Computed values

We ran r2SCAN meta-GGA on WSb$_{2}$ in No. 140 and found that its volume of the unit cell is 251.6 Å³ and its number of formula units Z is 4.
We ran HSE06 hybrid DFT on PdCsO$_{6}$Cl in No. 149 and found that its volume of the unit cell is 137.0 Å³ and its number of formula units Z is 1.
We ran MACE-MPA-0 (machine-learned potential) on TaTi2WMo2 in P4/mmm and found that its volume of the unit cell (Z = 1) is 98.26 Å³.
We ran LAK on rock-salt thulium arsenide in No. 225 and found that its volume of the conventional unit cell (Z = 4) is 194.0 Å³.
We ran vdW-DF-C09 on NiCoHfSi$_{2}$ in No. 119 and found that its volume of the conventional unit cell (Z = 2) is 132.9 Å³.
We ran r2SCAN meta-GGA on Zr4TaAl3 in I4/mcm and found that its unit-cell volume (Z = 4) is 637.1 Å³.
When Y$_{2}$K$_{3}$SbTe$_{6}$ in No. 12 is calculated with r²SCAN+rVV10, the volume of the conventional unit cell is 841.4 Å³ and the number of formula units Z is 2.
When HgSO4 in F-43m is calculated with PBE+D3(BJ), the cell volume (Z = 4) is 608.3 Å³ and the volume per atom is 25.35 Å³.
We ran r2SCAN meta-GGA on Co2FePb in Fm-3m and found that its unit cell volume is 224.2 Å³, its number of atoms in the cell is 16 and its volume per atom is 14.01 Å³.
When tetragonal NaCa2AsO in P4/mmm is calculated with r2SCAN meta-GGA, the unit cell volume (Z = 1) is 96.75 Å³.
We ran DFT (PBEsol) on Pd$_{4}$Ge$_{4}$SeS$_{3}$ in No. 1 and found that its unit cell volume is 205.8 Å³ and its number of atoms in the cell is 12.
We ran PBE+D3(BJ) on W$_{2}$Se$_{3}$Te in No. 156 and found that its unit cell volume is 124.9 Å³ and its number of formula units Z is 1.
We ran rSCAN on InPtTi$_{6}$ in No. 200 and found that its volume of the conventional unit cell (Z = 1) is 134.1 Å³ and its volume per atom is 16.77 Å³.
We ran DFT (PBEsol) on MoWO$_{6}$ in No. 99 and found that its cell volume is 111.5 Å³ and its number of formula units Z is 1.
When Rb2KCu3P2 in R-3m is calculated with r2SCAN meta-GGA, the volume of the conventional unit cell (hexagonal axes) is 604.5 Å³ and the number of atoms in the cell is 24.
When MoSi in No. 221 is calculated with DFT (PBEsol), the volume of the conventional unit cell (Z = 1) is 27.52 Å³ and the volume per atom is 13.76 Å³.